Simulation summary

| Compound | Space group | Theory | Result |
|---|---|---|---|
| ordered Ba0.5Sr0.5Si2 | Pnma | r2SCAN | field gradient Vzz (Ba) 3.20 ×10²¹ V/m²; field gradient's asymmetry (Ba) 0.31; quadrupole coupling size (Ba) 18.3 MHz; highest NQR line (Ba) 9.28 MHz; field gradient Vzz (Sr) 2.03 ×10²¹ V/m²; field gradient's asymmetry (Sr) 0.50 |
| Cu2Pd3Sc2 | C2/m | r2SCAN | field gradient Vzz (Sc) 1.57 ×10²¹ V/m²; field gradient's asymmetry (Sc) 0.09; quadrupole coupling size (Sc) 8.34 MHz; highest NQR line (Sc) 1.78 MHz; field gradient Vzz (Cu) -1.33 ×10²¹ V/m²; field gradient's asymmetry (Cu) 0.53 |
| KInF4 | Pnma | r2SCAN | field gradient Vzz (In) -11.6 ×10²¹ V/m²; field gradient's asymmetry (In) 0.03; quadrupole coupling size (In) 217 MHz; highest NQR line (In) 36.2 MHz |
| Br5CaKZn | C2/c | r²SCAN+rVV10 | field gradient Vzz (K) 1.88 ×10²¹ V/m²; field gradient's asymmetry (K) 0.32; quadrupole coupling size (K) 2.75 MHz; highest NQR line (K) 1.40 MHz; field gradient Vzz (Ca) -2.59 ×10²¹ V/m²; field gradient's asymmetry (Ca) 0.19 |
| Sc9MgIn2 | P4/mmm | r2SCAN | field gradient Vzz (Mg) -0.46 ×10²¹ V/m²; field gradient's asymmetry (Mg) 0.00; quadrupole coupling size (Mg) 2.20 MHz; highest NQR line (Mg) 0.660 MHz; field gradient Vzz (In) 0.83 ×10²¹ V/m²; field gradient's asymmetry (In) 0.00 |
| Rb5S4Tl | Pmmn | r²SCAN+rVV10 | field gradient Vzz (Tl) 4.06 ×10²¹ V/m²; field gradient's asymmetry (Tl) 0.59 |
| MgNiO8P2Sr | P-1 | r²SCAN+U | field gradient Vzz (Sr) 6.80 ×10²¹ V/m²; field gradient's asymmetry (Sr) 0.93; quadrupole coupling size (Sr) 50.2 MHz; highest NQR line (Sr) 7.75 MHz; field gradient Vzz (Mg) -1.92 ×10²¹ V/m²; field gradient's asymmetry (Mg) 0.64 |
| Zr2C | P42/mnm | r2SCAN | field gradient Vzz (Zr) 14.9 ×10²¹ V/m²; field gradient's asymmetry (Zr) 0.77; quadrupole coupling size (Zr) 63.2 MHz; highest NQR line (Zr) 17.4 MHz; field gradient Vzz (C) 0.54 ×10²¹ V/m²; field gradient's asymmetry (C) 0.54 |
| N2SbTi4Zn | P-6m2 | r2SCAN | field gradient Vzz (Zn) -10.3 ×10²¹ V/m²; field gradient's asymmetry (Zn) 0.00; quadrupole coupling size (Zn) 30.4 MHz; highest NQR line (Zn) 9.13 MHz; field gradient Vzz (Sb) -21.3 ×10²¹ V/m²; field gradient's asymmetry (Sb) 0.00 |
| BaAu2GeSe4 | I222 | r²SCAN+rVV10 | field gradient Vzz (Ba) -6.14 ×10²¹ V/m²; field gradient's asymmetry (Ba) 0.73; quadrupole coupling size (Ba) 35.0 MHz; highest NQR line (Ba) 19.0 MHz; field gradient Vzz (Ge) 0.55 ×10²¹ V/m² |
| Ag4Ge2Si2Y3 | Immm | r2SCAN | field gradient Vzz (Si) 3.04 ×10²¹ V/m²; field gradient's asymmetry (Si) 0.85 |
| ordered In2.5Ga0.5Sn | Pbam | r2SCAN | field gradient Vzz (Ga) -2.19 ×10²¹ V/m²; field gradient's asymmetry (Ga) 0.57; quadrupole coupling size (Ga) 9.04 MHz; highest NQR line (Ga) 4.76 MHz; field gradient Vzz (Sn) -3.03 ×10²¹ V/m²; field gradient's asymmetry (Sn) 0.08 |
| C12H10B2N2O2 | P21/c | r²SCAN+rVV10 | field gradient Vzz (B) 2.68 ×10²¹ V/m²; field gradient's asymmetry (B) 0.91; quadrupole coupling size (B) 2.63 MHz; highest NQR line (B) 1.48 MHz; field gradient Vzz (O) 12.8 ×10²¹ V/m²; field gradient's asymmetry (O) 0.08 |
| HMoO9S2 | P21/c | r²SCAN+U+rVV10 | field gradient Vzz (Mo) 3.39 ×10²¹ V/m²; field gradient's asymmetry (Mo) 0.60; quadrupole coupling size (Mo) 1.80 MHz; highest NQR line (Mo) 0.509 MHz; field gradient Vzz (H) 2.19 ×10²¹ V/m²; field gradient's asymmetry (H) 0.20 |
| Rb2Se8U3 | C2/m | r²SCAN+rVV10 | field gradient Vzz (Rb) -2.95 ×10²¹ V/m²; field gradient's asymmetry (Rb) 0.11; quadrupole coupling size (Rb) 9.51 MHz; highest NQR line (Rb) 4.76 MHz |
| TaSe4 | P4/mcc | r2SCAN | field gradient Vzz (Ta) -6.54 ×10²¹ V/m²; field gradient's asymmetry (Ta) 0.00; quadrupole coupling size (Ta) 501 MHz; highest NQR line (Ta) 107 MHz; field gradient Vzz (Se) 37.1 ×10²¹ V/m²; field gradient's asymmetry (Se) 0.17 |
| F6PdPt | R-3 | r2SCAN | field gradient Vzz (F) 21.9 ×10²¹ V/m²; field gradient's asymmetry (F) 0.35 |
| hexagonal Li3Sb | P63/mmc | r2SCAN | field gradient Vzz (Sb) 3.24 ×10²¹ V/m²; field gradient's asymmetry (Sb) 0.00; quadrupole coupling size (Sb) 42.5 MHz; highest NQR line (Sb) 12.8 MHz |
| AgLuSn | P-62m | r2SCAN | field gradient Vzz (Lu) 7.93 ×10²¹ V/m²; field gradient's asymmetry (Lu) 0.99; quadrupole coupling size (Lu) 669 MHz; highest NQR line (Lu) 128 MHz; field gradient Vzz (Ag) -0.73 ×10²¹ V/m²; field gradient's asymmetry (Ag) 0.25 |
| GeInSrZn2 | I4mm | r2SCAN | field gradient Vzz (Ge) 3.75 ×10²¹ V/m²; field gradient's asymmetry (Ge) 0.00; quadrupole coupling size (Ge) 17.8 MHz; highest NQR line (Ge) 2.97 MHz |
| Co3NiY4 | Pmm2 | r2SCAN | field gradient Vzz (Ni) 1.88 ×10²¹ V/m²; field gradient's asymmetry (Ni) 0.56; quadrupole coupling size (Ni) 7.36 MHz; highest NQR line (Ni) 3.87 MHz |
| Ca6TaO8 | Fm-3m | r2SCAN | field gradient Vzz (Ca) 2.75 ×10²¹ V/m²; field gradient's asymmetry (Ca) 0.19; quadrupole coupling size (Ca) 2.72 MHz; highest NQR line (Ca) 0.580 MHz; field gradient Vzz (Ta) 0.00 ×10²¹ V/m² |
| AgInS2 | R3m | r2SCAN | field gradient Vzz (Ag) -9.02 ×10²¹ V/m²; field gradient's asymmetry (Ag) 0.00; field gradient Vzz (In) 2.14 ×10²¹ V/m²; field gradient's asymmetry (In) 0.00; quadrupole coupling size (In) 40.0 MHz; highest NQR line (In) 6.67 MHz |
| Tl3MnIn3Cl8 | R-3m | r²SCAN+U+rVV10 | field gradient Vzz (Tl) 7.91 ×10²¹ V/m²; field gradient's asymmetry (Tl) 0.42; field gradient Vzz (Mn) 0.082 ×10²¹ V/m²; field gradient's asymmetry (Mn) 0.00; quadrupole coupling size (Mn) 0.651 MHz; highest NQR line (Mn) 0.195 MHz |